compound, space group, method, calculated single-spin-channel band gap [eV]
Ni2FeO4, Fd-3m, HSE06, 5.04
NaPu3Cl8, R-3m, HSE06, 6.26
V2Se3, P-1, HSE06, 1.19
Cu2MnS3, Fdd2, HSE06, 3.01
Sr3YNi2O8, Amm2, HSE06, 2.92
Ba4FeOs2O12, R-3m, HSE06, 2.90
TlCu4F7, Immm, HSE06, 4.17
K3Pu3SbS8, R-3m, HSE06, 2.85